DFT results

Within MACE-MPA-0+D3(BJ) (machine-learned potential), monoclinic ScIn$_{3}$Se$_{4}$Te$_{2}$ (Cm, No. 8) is found to have a conventional cell volume of 573.7 Å³ and a number of formula units Z of 2.
Within CHGNet 0.3.0 (machine-learned potential), hexagonal La-Au compound LaAu$_{2}$ (P6/mmm, No. 191) is found to have a conventional cell volume (3 atoms) of 73.87 Å³.
hexagonal lithium copper sulfide LiCuS (P6$_{3}$/mmc, No. 194) was studied in DFT-HSE06, where its cell volume V (6 atoms) equals 89.07 Å³.
rhombohedral barium manganese iron fluoride BaMn$_{3}$FeF$_{11}$ (R3, No. 146) was studied in DFT-r2SCAN, where its unit cell volume (hexagonal axes) equals 677.3 Å³ and its number of atoms in the cell equals 48.
triclinic NaMn(OH)$_{4}$ (P$\bar{1}$, No. 2) was studied in r2SCAN+rVV10, where its volume of the unit cell (10 atoms) equals 89.20 Å³ and its volume per atom equals 8.920 Å³.
MgCd2WN4 (I-42m) was studied in WC, where its conventional cell volume (Z = 2) equals 232.3 Å³ and its volume per atom equals 14.52 Å³.
NiPt3Si4 (Pm) was studied in DFT-r2SCAN, where its unit cell volume (8 atoms) equals 114.5 Å³.
orthorhombic titanium molybdenum germanide TiMoGe$_{2}$ (Imm2, No. 44) was studied in DFT-HSE06, where its volume of the unit cell equals 121.0 Å³, its number of formula units Z equals 2 and its volume per atom equals 15.12 Å³.
tetragonal KTlH$_{2}$F$_{4}$ (I422, No. 97) was studied in DFT-r2SCAN, where its unit cell volume equals 230.9 Å³ and its number of atoms in the cell equals 16.
Co2Si-type dinickel germanide was studied in DFT-PBEsol, where its unit cell volume equals 137.5 Å³ and its number of atoms in the cell equals 12.
orthorhombic zirconium tantalum carbide ZrTa$_{4}$C$_{5}$ (Immm, No. 71) was studied in DFT-PBE, where its unit cell volume equals 230.8 Å³ and its number of atoms in the cell equals 20.
Within MACE-MPA-0 (machine-learned potential), triclinic indium gallium aluminum oxide In$_{5}$GaAl$_{2}$O$_{12}$ (P1, No. 1) is found to have a cell volume V of 237.4 Å³ and a number of formula units Z of 1.